First-principles data

- C14H10N2Se in C2/c, no. 15: r2SCAN+rVV10 mean Bader basin volume (C) 10.7 Å³, mean Bader basin volume (H) 6.3 Å³, mean Bader basin volume (N) 14.7 Å³, mean Bader basin volume (Se) 25.5 Å³
- LaBeH5 in Imm2: r²SCAN mean Bader basin volume (La) 19.2 Å³, mean Bader basin volume (Be) 1.9 Å³, mean Bader basin volume (H) 7.8 Å³
- RbNa2BiCl6 in R3, no. 146: r2SCAN+rVV10 mean Bader basin volume (Rb) 28.6 Å³, mean Bader basin volume (Na) 9.1 Å³, mean Bader basin volume (Bi) 21.2 Å³, mean Bader basin volume (Cl) 35.6 Å³
- Ca2AlSi2 in Immm, no. 71: r²SCAN mean Bader basin volume (Ca) 14.4 Å³, mean Bader basin volume (Al) 17.4 Å³, mean Bader basin volume (Si) 31.1 Å³
- V12InAl3 in Pmmm, no. 47: r²SCAN mean Bader basin volume (V) 13.8 Å³, mean Bader basin volume (In) 21.3 Å³, mean Bader basin volume (Al) 15.9 Å³
- MgZr2Co2 in Immm: r²SCAN mean Bader basin volume (Mg) 6.0 Å³, mean Bader basin volume (Zr) 16.8 Å³, mean Bader basin volume (Co) 22.6 Å³
- NbV6Mo in Amm2: r²SCAN mean Bader basin volume (Nb) 16.8 Å³, mean Bader basin volume (V) 13.1 Å³, mean Bader basin volume (Mo) 19.5 Å³
- AgCuOS in P2_1/m, no. 11: r²SCAN mean Bader basin volume (Ag) 18.4 Å³, mean Bader basin volume (Cu) 9.7 Å³, mean Bader basin volume (O) 11.5 Å³, mean Bader basin volume (S) 21.0 Å³
- K2PbHfTe4 in P2/m, no. 10: r2SCAN+rVV10 mean Bader basin volume (K) 22.7 Å³, mean Bader basin volume (Pb) 26.8 Å³, mean Bader basin volume (Hf) 15.8 Å³, mean Bader basin volume (Te) 47.0 Å³
- Y2Pd2Pt4P in I4/mmm, no. 139: r²SCAN mean Bader basin volume (Y) 13.9 Å³, mean Bader basin volume (Pd) 17.9 Å³, mean Bader basin volume (Pt) 21.1 Å³, mean Bader basin volume (P) 10.9 Å³
- CuReCl6 in C2/m, no. 12: r2SCAN+rVV10 mean Bader basin volume (Cu) 10.7 Å³, mean Bader basin volume (Re) 13.0 Å³, mean Bader basin volume (Cl) 27.8 Å³
- Rh8Ir in I4/mmm, no. 139: r²SCAN mean Bader basin volume (Rh) 13.6 Å³, mean Bader basin volume (Ir) 15.1 Å³
- LaNiCuIn5 in Imm2, no. 44: r²SCAN mean Bader basin volume (La) 25.5 Å³, mean Bader basin volume (Ni) 17.0 Å³, mean Bader basin volume (Cu) 17.5 Å³, mean Bader basin volume (In) 22.9 Å³
- Rh2NiGe in Fmmm: r²SCAN mean Bader basin volume (Rh) 14.8 Å³, mean Bader basin volume (Ni) 10.4 Å³, mean Bader basin volume (Ge) 11.9 Å³
- DyMnCu4P3 in Pnma: r²SCAN mean Bader basin volume (Dy) 15.4 Å³, mean Bader basin volume (Mn) 11.1 Å³, mean Bader basin volume (Cu) 11.7 Å³, mean Bader basin volume (P) 18.2 Å³
- Li3Ag2NpS6 in C2/m: r²SCAN mean Bader basin volume (Li) 3.7 Å³, mean Bader basin volume (Ag) 17.4 Å³, mean Bader basin volume (Np) 17.1 Å³, mean Bader basin volume (S) 26.6 Å³